Computed values

We ran r2SCAN meta-GGA on Mg2Pt3Ga (space group R-3m) and found that its average Mg Bader charge is 1.63 e, its average Pt Bader charge is -1.29 e and its average Ga Bader charge is 0.62 e.
When KLiBiF6 (space group P-31c, no. 163) is calculated with r2SCAN meta-GGA, the average K Bader charge is 0.92 e, the average Li Bader charge is 0.92 e, the average Bi Bader charge is 2.53 e and the average F Bader charge is -0.73 e.